Calculations on AcMnGe (space group Pnma) with r2SCAN yield a ρ of 7.69 g cm⁻³, an E_hull (compound itself excluded from the hull) of 70 meV per atom, an atomization energy per atom of 4.08 eV/atom and a density of states at the Fermi level of 0.56 per eV per atom. Calculations on Cl2O (space group I4_1/amd) with r2SCAN+D4 yield a ρ of 2.22 g cm⁻³ and an E_hull (compound itself excluded from the hull) of 294 meV per atom. With r2SCAN+rVV10, we obtain for CsGaS2-mC16 a ρ of 3.67 g cm⁻³ and an atomization energy per atom of 3.75 eV/atom. With r2SCAN, we obtain for LiBaSb (space group P63/mmc) a ρ of 4.58 g cm⁻³ and an atomization energy per atom of 3.20 eV/atom.